First-principles data

Crystal & Symmetry & Method & Remark & Result \\
\hline
Pt$_3$TiSi$_3$Ge & Pm & PBE & - & conventional cell volume 127.7 Å³; number of formula units Z 1 \\
Cu3AuIn5Sn3 & Cm & SevenNet-0 (machine-learned potential) & - & unit-cell volume (Z = 2) 549.6 Å³; volume per atom 22.90 Å³ \\
Nb$_2$Sr$_4$O$_9$ & Immm & r2SCAN & - & unit-cell volume 904.8 Å³; number of formula units Z 4; volume per atom 15.08 Å³ \\
Ga$_3$Ge$_2$ & R-3m & PBEsol & - & cell volume V (hexagonal axes, 15 atoms) 284.1 Å³ \\
InZnNS & R3m & r2SCAN+rVV10 & - & conventional cell volume (hexagonal axes) 619.2 Å³; number of atoms in the cell 36 \\
stannite CdCu$_2$GeTe$_4$ & - & HSE06 & - & volume of the unit cell (Z = 2) 462.5 Å³ \\
rhombohedral MoS$_2$ & - & rVV10 & - & unit cell volume (hexagonal axes, 9 atoms) 166.1 Å³; volume per atom 18.46 Å³ \\
GaIn$_2$P$_3$ & Imm2 & PET-OMAD-S+D3(BJ) (machine-learned potential) & - & conventional cell volume 274.4 Å³; number of formula units Z 2 \\
NbZr$_2$ & I4/mmm & r2SCAN & - & volume of the conventional unit cell (Z = 2) 127.5 Å³ \\
CuZnScSe3 & Cm & PET-OMat-S+D3(BJ) (machine-learned potential) & - & unit cell volume 280.5 Å³; number of atoms in the cell 12 \\
ZrCu$_2$O$_4$ & P-1 & r2SCAN & - & unit cell volume (28 atoms) 308.3 Å³ \\
PdPt3Sn8 & Pm-3m & PBEsol & - & unit cell volume 269.5 Å³; number of atoms in the cell 12 \\
FeSe & P6$_3$/mmc & rev-vdW-DF2 & - & volume of the conventional unit cell (4 atoms) 60.94 Å³; volume per atom 15.24 Å³ \\
WMnAl & I4mm & LAK & - & conventional cell volume (Z = 2) 82.21 Å³ \\
ScCuS$_2$ & I-42d & rVV10 & - & volume of the unit cell 342.8 Å³; number of formula units Z 4 \\
Pd$_6$TeS$_5$ & R32 & PBEsol & - & unit cell volume (hexagonal axes) 599.9 Å³; number of atoms in the cell 36 \\
SiGe & P6$_3$/mmc & PBE & - & unit-cell volume 73.64 Å³; number of formula units Z 2 \\
Ga$_2$ZnIr$_2$Co$_2$Ni & P4mm & HISS & doubtful & cell volume V (8 atoms) 103.1 Å³; volume per atom 12.89 Å³ \\
TiSc$_4$N$_5$ & I4/mmm & r2SCAN & - & unit cell volume (20 atoms) 218.8 Å³; volume per atom 10.94 Å³ \\
Bi$_2$Te$_3$ & R-3m & LDA & - & cell volume V (hexagonal axes, 15 atoms) 497.7 Å³ \\
HfSi8TaTiV & Cm & PBEsol & - & unit cell volume (Z = 2) 344.2 Å³; volume per atom 14.34 Å³ \\
YBO$_3$ & Cmcm & r2SCAN & - & cell volume (60 atoms) 654.0 Å³ \\
Fe2Pd8Al & C2/m & r2SCAN & - & volume of the conventional unit cell (22 atoms) 317.2 Å³ \\
Ag2HgSiSe3S & P1 & r2SCAN & - & unit cell volume 197.1 Å³; number of atoms in the cell 8; volume per atom 24.64 Å³ \\